First-principles data

r2SCAN run on Cl3O10Se2Tb5 (C2/m) finished: shear modulus = 29.9 GPa, Young's modulus = 77.8 GPa, Poisson ratio = 0.30, density = 6.21 g/cm³, hydrostatic bulk modulus = 54.9 GPa, universal anisotropy index = 2.9
r2SCAN run on intermetallic Sc2Ir2Zn (C2/c) finished: mean Bader charge (Sc) = 1.62 e, mean Bader charge (Ir) = -1.64 e, mean Bader charge (Zn) = 0.04 e
PBEsol run on Sr2MgBiP (strontium magnesium bismuth phosphide) (Cmc21) finished: hole mass (harmonic mean over directions) = 0.240 m_e, shear modulus (Hill average) = 23.27 GPa, Young's modulus (Hill average) = 57.89 GPa, highest zone-centre vibration of the computed cell = 281.9 cm⁻¹, energy of mixing from Sr2MgBi2 and Sr2MgP2 in the Cmc21 structure = 7.806 meV/atom, Poisson's ratio (Hill average) = 0.244
r2SCAN+rVV10 run on amorphous C78H22 at 2.332 g/cm³ (remark: a learned potential made the glass) finished: Cahill-Pohl minimum thermal conductivity at 300 K = 1.9 W/(m K), Cahill-Pohl minimum thermal conductivity at high temperature = 4.1 W/(m K), longitudinal speed of sound = 12.4 km/s, transverse speed of sound = 7.11 km/s
r2SCAN run on YCoSi2 (yttrium cobalt silicide) (Cmcm) finished: interband ε2 (0.5 eV) = 41, interband ε2 (0.75 eV) = 32, interband ε2 (1 eV) = 21, interband ε2 (1.25 eV) = 16, interband ε2 (1.5 eV) = 14, interband ε2 (2 eV) = 10
r2SCAN+DMFT at 600 K with no U on the anions and a fixed double counting run on CuC5O2N2H3Br (Pmc21), double counting: fixed, kelvin: 600, wavelength: 633 finished: paramagnet's gap in DMFT's optics = 0.0 eV, reflectance at 633 nm by DMFT = 8 %, absorption coefficient at 633 nm by DMFT = 5.4 per μm, weight of the conductivity under 0.5 eV by DMFT, as a share of the bands' = 78 %, solar absorptance of a metal's flat surface by DMFT = 85 %, daylight transmittance of a metal's 10 nm film by DMFT = 89 %
r2SCAN+rVV10 run on C6H4Cl2CuN2 (P21/c) finished: gap slope with pressure = -81.3 meV/GPa, calculated gap slope with log volume = 1.18 eV, calculated least direct gap slope with log volume = 0.95 eV, log moment slope with log volume = 0.03, hydrostatic bulk modulus = 14.5 GPa
r2SCAN+rVV10 run on kingite (Al3(PO4)2F3·7H2O) finished: calculated least direct gap = 6.01 eV
r2SCAN with spin–orbit coupling run on CdCu2Se4Si (I-42m) (remark: The undoped crystal's own electrons and holes change the coefficient by 10 μV/K or more up to 10¹⁹ per cm³ at 900 K, and the second set's often at heavier doping and lower temperature too. Those values hang on the gap, and on giving electrons and holes the same relaxation time. r2SCAN usually makes a gap too narrow. HSE06 gives these bands a gap of 1.45 eV) finished: undoped Seebeck coefficient with scattering by density of states (600 K) = -570 μV/K, undoped Seebeck coefficient with scattering by density of states (900 K) = -359 μV/K
r2SCAN shifted to the HSE06 gap with spin–orbit coupling run on FrAuPo2 (P4/mbm) finished: calculated onset above band gap = 0.75 eV, onset of direct absorption at 10 per μm = 1.15 eV, direct absorption at 589 nm = 43 per μm, efficiency of an ideal solar cell 0.5 μm thick by direct absorption = 2.4 %
MACE-MPA-0+D3(BJ) (machine-learned potential) run on AgBr4CsCuLi (C2) finished: highest zone-centre vibration of the computed cell = 308.0 cm⁻¹
r2SCAN run on Sr3Os2O9 (strontium osmium oxide) (R-3m) finished: mean Bader basin volume (Sr) = 15.6 Å³, mean Bader basin volume (Os) = 9.8 Å³, mean Bader basin volume (O) = 12.1 Å³
r2SCAN run on half-Heusler PtSbSc finished: longitudinal speed of sound in a polycrystal = 4.681 km/s, transverse speed of sound in a polycrystal = 2.542 km/s, elastic Debye temperature = 304.1 K
PBEsol run on Ga2GeMgN4 (I-42m) finished: elastic Debye temperature = 616.2 K
HSE06 run on ZnxCd1−xS (x = 0.109) (F-43m), random substitutional alloy finished: calculated band gap = 2.19 eV
r2SCAN run on CaLa2HfO6 (R3), V substituting for Hf, 1 in 4 (remark: doubtful: two programs disagree under PBEsol) finished: substitution energy = 3.55 eV